AM05 gives bcc iron [Im-3m] a unit-cell volume (2 atoms) of 21.70 Å³.
r2SCAN meta-GGA predicts that WPt2 [Cmcm] has a volume of the conventional unit cell of 182.5 Å³ and a number of atoms in the cell of 12.
r2SCAN meta-GGA gives Ti2Pt2InSb [I-42d] a unit cell volume (24 atoms) of 475.7 Å³.
DFT-LDA gives Nd3Ni13B2 [P6/mmm] a cell volume V (18 atoms) of 222.5 Å³.
r²SCAN+rVV10 predicts that Ba3LaS4 [Cmmm] has a conventional cell volume of 484.3 Å³, a number of atoms in the cell of 16 and a volume per atom of 30.27 Å³.
DFT (PBEsol) gives Y5Zr6NbN12 [P4/mmm] a volume of the unit cell of 303.8 Å³ and a number of atoms in the cell of 24.
PET-OMAD-S (machine-learned potential) predicts that La4Y2SbP3 [Amm2] has a unit cell volume of 520.9 Å³, a number of formula units Z of 2 and a volume per atom of 26.04 Å³.
r2SCAN meta-GGA predicts that Ce3Y2PuS6 [C2/m] has a cell volume of 550.3 Å³ and a number of atoms in the cell of 24.
r2SCAN meta-GGA gives YCuO3 [P6_3cm] a conventional cell volume of 365.4 Å³ and a number of atoms in the cell of 30.
DFT-LDA gives PtAu3 [Pmmm] a unit cell volume of 65.24 Å³ and a number of formula units Z of 1.
r²SCAN+SOC predicts that La2AlSi [Amm2] has a volume of the conventional unit cell (Z = 2) of 221.2 Å³.
r²SCAN+rVV10 gives HfZr [P4/mmm] a unit cell volume (2 atoms) of 45.24 Å³.
SevenNet-l3i5 (machine-learned potential) gives t-platinum dibismuthide a volume of the unit cell (9 atoms) of 243.3 Å³.
DFT (PBE) gives Hf9MoCr3Mn [P63/mmc] a volume of the conventional unit cell of 521.6 Å³ and a number of formula units Z of 2.
HSE06 hybrid DFT gives Rb3As4OBr2Cl4F7 [P1] a cell volume V (21 atoms) of 606.9 Å³.
r²SCAN+U gives lithium ferrophosphate [Pnma] a unit cell volume (28 atoms) of 297.6 Å³.
r2SCAN meta-GGA gives lead hafnate [Amm2] a cell volume (Z = 2) of 141.8 Å³.
r2SCAN meta-GGA predicts that PtCuZn4 [C2/m] has a cell volume V of 162.6 Å³ and a number of formula units Z of 2.
r2SCAN meta-GGA gives Ca4GaSn3 [Pmm2] a unit cell volume (Z = 1) of 235.0 Å³ and a volume per atom of 29.37 Å³.
r2SCAN meta-GGA predicts that Mg3LaZr2 [P4/mmm] has a unit cell volume (Z = 1) of 147.2 Å³.
SevenNet-0 (machine-learned potential) gives Hf3ZrMo2N6 [R3] a volume of the conventional unit cell (hexagonal axes) of 405.7 Å³ and a number of atoms in the cell of 36.
DFT (PBEsol) predicts that PbZnS2 [R-3m] has a cell volume (hexagonal axes, Z = 3) of 244.2 Å³.
PET-MAD-S 1.6 (machine-learned potential) predicts that C14 Mg2Y [P63/mmc] has a cell volume (12 atoms) of 315.3 Å³.
DFT (PBEsol) predicts that L21 TiRu2Ge has a conventional cell volume of 217.4 Å³ and a number of atoms in the cell of 16.